DFT results

With PBEsol+DMFT, we obtain for YCoC2 (Amm2, #38) an electronic specific heat coefficient of 4.692 mJ/(mol K²). With PBEsol+DMFT, we obtain for FeIr7 (Fm-3m) (at 10 GPa) (remark: not the ground state) an electronic specific heat coefficient of 25.504 mJ/(mol K²). Calculations on ordered Ti3Al0.5Ga0.5C (Fm-3m, #225) with PBEsol+DMFT yield an electronic specific heat coefficient of 7.555 mJ/(mol K²). With PBEsol+DMFT, we obtain for Cu3Al2NiO6 (C2/m, #12) an electronic specific heat coefficient of 7.73 mJ/(mol K²). Calculations on CsCl-type TiCo (+2% biaxial strain in the (110) plane) with PBEsol+DMFT yield an electronic specific heat coefficient of 11.162 mJ/(mol K²). Calculations on HfVW (P4/nmm) with PBEsol+DMFT yield an electronic specific heat coefficient of 9.321 mJ/(mol K²). Calculations on Ta2W2Ru (I4/mmm, #139) with PBEsol+DMFT yield an electronic specific heat coefficient of 9.125 mJ/(mol K²). With PBEsol+DMFT, we obtain for a (10-10) film of FeB2 (about 10 Å thick) an electronic specific heat coefficient of 4.923 mJ/(mol K²). With PBEsol+DMFT, we obtain for Fe2CoNiGe8 (Immm, #71) (+1.6% biaxial strain in the (010) plane) an electronic specific heat coefficient of 32.18 mJ/(mol K²). With PBEsol+DMFT, we obtain for Ru2PtGa4 (I4/mmm, #139) an electronic specific heat coefficient of 9.233 mJ/(mol K²). With PBEsol+DMFT, we obtain for IrRu2 (I4/mmm, #139) (on the lattice of IrPt2) an electronic specific heat coefficient of 8.757 mJ/(mol K²). With PBEsol+DMFT, we obtain for MnFe2Ni (P4/mmm, #123) (-0.8% biaxial strain in the (001) plane) an electronic specific heat coefficient of 37.348 mJ/(mol K²). With PBEsol+DMFT, we obtain for Ru7Pt (P4/mmm) an electronic specific heat coefficient of 21.960 mJ/(mol K²). Calculations on YZrCo2Al (Imm2) with PBEsol+DMFT yield an electronic specific heat coefficient of 13.010 mJ/(mol K²). With PBEsol+DMFT, we obtain for NiAgCu6 (Pmm2) (-1% biaxial strain in the (010) plane) an electronic specific heat coefficient of 10.152 mJ/(mol K²). Calculations on Ni3Cu2Al (C2/m, #12) with PBEsol+DMFT yield an electronic specific heat coefficient of 9.366 mJ/(mol K²). With PBEsol+DMFT, we obtain for Ti5Mn4Ru (P4/mmm, #123) an electronic specific heat coefficient of 39.28 mJ/(mol K²). Calculations on Y2PdAg (Fm-3m, #225) with PBEsol+DMFT yield an electronic specific heat coefficient of 7.680 mJ/(mol K²). Calculations on Ni3Si (P63/mmc, #194) with PBEsol+DMFT yield an electronic specific heat coefficient of 5.668 mJ/(mol K²). Calculations on ZrHfMo (I4mm, #107) with PBEsol+DMFT yield an electronic specific heat coefficient of 12.048 mJ/(mol K²). Calculations on Ir5Rh4(0 0 1) (I4/mmm, #139) (3.8 Å film) with PBEsol+DMFT yield an electronic specific heat coefficient of 38.088 mJ/(mol K²). With PBEsol+DMFT, we obtain for Nb2CP2 (C2/m, #12) an electronic specific heat coefficient of 3.655 mJ/(mol K²). With PBEsol+DMFT, we obtain for NbW3Se6Te2 (P-6m2, #187) an electronic specific heat coefficient of 19.88 mJ/(mol K²). With PBEsol+DMFT, we obtain for ScNiAlN(1 0 0) (P4/nmm, #129) (5.0 Å film) an electronic specific heat coefficient of 18.524 mJ/(mol K²).